Simulation summary

## alpha-copper indium diselenide
PET-OMat-S (machine-learned potential) results
unit cell volume (Z = 4): 405.8 Å³

## Mn3Si (Pm-3n)
SevenNet-0 (machine-learned potential) results
volume of the conventional unit cell: 88.25 Å³
number of atoms in the cell: 8
volume per atom: 11.03 Å³

## tin disulfide (SnS2) (R-3m)
rev-vdW-DF2 results
cell volume V (hexagonal axes, Z = 3): 210.5 Å³
volume per atom: 23.39 Å³

## RuZr3Hf3Sb2 (P-62m)
PBEsol results
volume of the unit cell: 186.9 Å³
number of formula units Z: 1

## Cs2TeCl2F4 (P-1)
r2SCAN results
unit cell volume (Z = 2): 500.8 Å³
volume per atom: 27.82 Å³

## VZrN2 (P-6m2)
PBEsol results
conventional cell volume: 40.06 Å³
number of atoms in the cell: 4
volume per atom: 10.01 Å³

## AuMoZr2 (Fm-3m)
PBEsol results
cell volume: 296.5 Å³
number of atoms in the cell: 16
volume per atom: 18.53 Å³

## BeZnSe2 (I-42d)
r2SCAN results
unit-cell volume: 316.3 Å³
number of formula units Z: 4

## ZnGaAlTe4 (I-4)
r2SCAN results
volume of the unit cell (14 atoms): 432.6 Å³
volume per atom: 30.90 Å³

## AlAsS3 (C2/m)
optB86b-vdW results
cell volume V: 428.8 Å³
number of atoms in the cell: 20

## CoNb2O6 (Pbcn)
PBEsol results
cell volume (36 atoms): 397.1 Å³
volume per atom: 11.03 Å³

## Al3W (I4/mmm)
EAM (force field) results
unit cell volume (Z = 2): 134.5 Å³

## W3Co (Fm-3m)
PBEsol results
unit cell volume (Z = 4): 232.2 Å³

## Be2Pt2Mg (P4_2/mnm)
PBEsol results
unit cell volume (20 atoms): 243.8 Å³

## SrLiB9O15 (R3c)
r2SCAN results
volume of the conventional unit cell (hexagonal axes, Z = 6): 1721 Å³

## GaScY2N4 (P4mm)
PET-OMAD-S (machine-learned potential) results
cell volume V: 100.6 Å³
number of atoms in the cell: 8

## rubidium sulfide (Rb2S) (Pnma)
PBE results
volume of the unit cell: 448.1 Å³
number of atoms in the cell: 12
volume per atom: 37.34 Å³

## AlB3N3P (Amm2)
r2SCAN results
volume of the unit cell (16 atoms): 137.8 Å³

## Cd2AgCe (Fm-3m)
PBEsol results
unit cell volume (Z = 4): 353.8 Å³

## Cd4Gd4Mg3Li (Amm2)
PBE+U results
unit cell volume: 599.5 Å³
number of atoms in the cell: 24

## rhombohedral LaGaO3 (R-3c)
PBE results
cell volume V (hexagonal axes, Z = 6): 364.9 Å³

## MgNaAsO4 (I-4)
r2SCAN results
unit cell volume (Z = 2): 211.4 Å³
volume per atom: 15.10 Å³

## Pb2W6GeP3 (Cmm2)
r2SCAN results
unit cell volume: 405.0 Å³
number of formula units Z: 2

## InScN2 (R-3m)
PBEsol results
unit cell volume (hexagonal axes, 12 atoms): 142.3 Å³
volume per atom: 11.86 Å³

## calcium hexafluorotitanate (CaTiF6) (Fm-3m)
r2SCAN results
unit cell volume: 563.1 Å³
number of formula units Z: 4

## Ga2SbP (I-42d)
r2SCAN results
cell volume: 386.1 Å³
number of atoms in the cell: 16

## BiLu2CsO6 (C2/m)
r2SCAN results
cell volume V: 422.8 Å³
number of formula units Z: 2

## Sn5GeN8 (R-3m)
AM05 results
conventional cell volume (hexagonal axes): 534.9 Å³
number of formula units Z: 3

## Ni12Na2As7 (P-6)
r2SCAN results
volume of the conventional unit cell (Z = 1): 280.6 Å³

## NaNbO3 (R3c)
r2SCAN results
unit cell volume (hexagonal axes): 358.5 Å³
number of atoms in the cell: 30

## AgScCs2Cl6 (I4/mmm)
vdW-DF-C09 results
unit cell volume: 536.6 Å³
number of atoms in the cell: 20

## tin dioxide (SnO2) (P4_2/nmc)
WC results
volume of the conventional unit cell: 68.04 Å³
number of atoms in the cell: 6